First-principles data

HSE06 predicts that rhombohedral AgGaZn2 [R3m] has a ΔE_f of 0.0 eV per atom. HSE06 predicts that rhombohedral Co6Hf7 [R-3m] has a ΔE_f of 0.0 eV per atom. r2SCAN+rVV10, corrected for spin-orbit coupling gives tetragonal bismuth oxide iodide [P4/nmm] a ΔE_f of -0.9 eV per atom. vdW-DF-cx gives orthorhombic Cu2HgSeSnTe3 [Ama2] (remark: doubtful: it includes the strain energy of another functional's geometry) a ΔE_f of -0.1 eV per atom. HSE06 gives tetragonal ordered Ba3Al0.5Ga0.5O5 [I-42m] a ΔE_f of -2.4 eV per atom. r2SCAN gives monoclinic Li2S6SiY2 [Cc] a ΔE_f of -1.7 eV per atom. r2SCAN+rVV10 predicts that monoclinic GaO2Sn [C2/m] has a ΔE_f of -1.7 eV per atom. r2SCAN predicts that monoclinic AgC2O6Rb2 [C2/m] has a ΔE_f of -1.5 eV per atom. HSE06 predicts that monoclinic ordered Hf1.25Zr0.75O [Cm] has a ΔE_f of -1.8 eV per atom. PBEsol predicts that monoclinic As2BiHg2Sb [Pc] (2 + 2 superlattice) has a ΔE_f of 0.1 eV per atom. r2SCAN gives LiPuAsO [P4/nmm] a ΔE_f of -2.0 eV per atom. r2SCAN+rVV10 predicts that trigonal CaPa2S6 [P-31m] has a ΔE_f of -1.9 eV per atom.